Formula	Space group	Method	Real dielectric function ε1(633 nm)	ε2 at 633 nm
cubic ZrCoNiAl	F-43m, no. 216	r²SCAN	11	32
monoclinic LaNi2B2	C2/c, no. 15	r²SCAN	3.2	18
LaAg3Zn	I4mm	r²SCAN	-12	11
tetragonal ZrMnCoP2	I-4m2, no. 119	r²SCAN	4.0	15
Ba2Ag3Sn5	P-4m2	r²SCAN	-2.2	24
cubic TiCo4Ir	F-43m, no. 216	r²SCAN	-1.6	26
tetragonal CoCuP	P4/nmm, no. 129	r²SCAN	-3.1	16
Ag2AuZn5	I4/mmm	r²SCAN	-16	17
orthorhombic LaRhZn2	Pmmn, no. 59	r²SCAN	-2.8	20
tetragonal Sc2PtAg	P4/mmm, no. 123	r²SCAN	-5.3	6.9
tetragonal CaScRh2	P4/mmm, no. 123	r²SCAN	-6.1	11
Sr3Pd2Cu2Ge4	Immm	r²SCAN	-5.5	9.5